First-principles data

Formula & Symmetry & Theory & Remark & Ratio of bulk modulus to shear modulus & Longitudinal acoustic velocity [km/s] & Transverse sound velocity [km/s] & Debye sound velocity v$_D$ [km/s] & Characteristic Debye temperature Θ [K] & Minimum lattice thermal conductivity [W/(m·K)] \\
\hline
Mg$_3$Pt$_4$Ga & I4/mmm & r2SCAN & metallic, and in good metals electrons carry most of the heat & 2.03 & 4.49 & 2.45 & 2.73 & 328 & 0.85 \\
magnesium metaborate & C2/c & r2SCAN & - & 1.63 & 9.51 & 5.52 & 6.13 & 919 & 2.9 \\
rock salt plutonium arsenide & - & r2SCAN+rVV10 & metallic, and in good metals electrons carry most of the heat & 1.46 & 3.58 & 2.14 & 2.37 & 238 & 0.50 \\
Ba2DyBiO6 & Fm-3m & r2SCAN & - & 1.70 & 5.50 & 3.16 & 3.51 & 415 & 1.0 \\
SrCaMgIn & F$\bar{4}$3m & r2SCAN & metallic, and in good metals electrons carry most of the heat & 1.53 & 3.96 & 2.34 & 2.59 & 244 & 0.48 \\
YTiO3F & C2/m & r2SCAN & - & 2.17 & 6.00 & 3.20 & 3.58 & 447 & 1.2 \\
Y2ZrIr3 & P63/mmc & r2SCAN & metallic, and in good metals electrons carry most of the heat & 3.45 & 4.31 & 1.97 & 2.22 & 246 & 0.64 \\
LaMg4Ag5 & P4/mmm & r2SCAN & metallic, and in good metals electrons carry most of the heat & 2.42 & 3.93 & 2.03 & 2.27 & 250 & 0.61 \\